| formula | space group | case | method | remark | result |
|---|---|---|---|---|---|
| ZrHgTlF7 | Cmcm | - | r2SCAN meta-GGA | - | effective mass of holes in the b direction 2.6 m_0; mh* (∥ a) 13 m_0; mh* along c 15 m_0 |
| CH3Cl3Sn | Pnma | +2.4% shear strain between [001] and [010] | r²SCANh | - | theoretical direct band gap 5.032 eV |
| Ta2BaCs2O7 | I4/mmm | - | r2SCAN meta-GGA | - | electron effective mass mn* (density of states) 1.1 m_0; 300 K effective density of conduction-band states NC 2.9e+19 per cm³; E_CB2 − E_CB1 0.08 eV; effective mass of holes 3.3 m_0; valence band DOS mass 6.4 m_0; NV (300 K) 4.1e+20 per cm³ |
| RuMnZrHf | P4mm | - | r2SCAN meta-GGA | - | R at λ = 450 nm 48 %; R at λ = 550 nm 49 %; R at λ = 633 nm 51 %; R at λ = 650 nm 51 % |
| Sr3Ag3Sn | C2/m | - | r2SCAN meta-GGA | - | Sn-site Vzz 6.56 ×10²¹ V/m²; electric field gradient asymmetry η at the tin nucleus 0.04 |
| MgNb2O4 | Pnnm | - | HSE06 hybrid DFT | - | theoretical energy gap 2.2 eV |
| ordered SrCaCdAsSb0.5P0.5 | Cm | - | vdW-DF-cx | - | hole conductivity effective mass (directional harmonic mean) 0.194 m_0; energy relative to the composition-weighted average of SrCaCdAsSb and SrCaCdAsP in their Cmc21 forms 13.17 meV per atom |
| Nb2Mn3Co | P63/mmc | - | r2SCAN meta-GGA | - | Nb 4d projected DOS at the Fermi level (states/eV per Nb atom) 0.94; Mn 3d projected DOS at the Fermi level (states/eV per Mn atom) 0.57; Co 3d projected DOS at the Fermi level (states/eV per Co atom) 0.59 |
| cesium tetrafluorobromate | Immm | - | r2SCAN meta-GGA | - | Cs-site Vzz -3.71 ×10²¹ V/m²; electric field gradient asymmetry η at the cesium nucleus 0.32; magnitude of CQ(Cs) 0.307 MHz; highest-frequency Cs NQR line 0.065 MHz |
| Ga3RhBa3 | C2/m | - | r2SCAN meta-GGA | - | stiffness coefficient c11 29.5 GPa; stiffness coefficient c12 17.5 GPa; stiffness coefficient c13 20.9 GPa; stiffness coefficient c22 40.8 GPa; stiffness coefficient c23 26.0 GPa; stiffness coefficient c33 55.5 GPa |
| W2Ba3O9 | R-3c | Va_O, site 18e at 0.85 0 0.25 | HSE06 hybrid DFT | further charges may be stable | (0/2+) level relative to the valence band maximum 2.91 eV; (0/2+) level's depth below the conduction band minimum 2.10 eV |
| Na5Hf2F13 | C2/m | Ta on Hf's site | r²SCAN with HSE06 band edges | - | luminescence band width at 300 K for capture of a hole by the defect with charge 0 0.81 eV |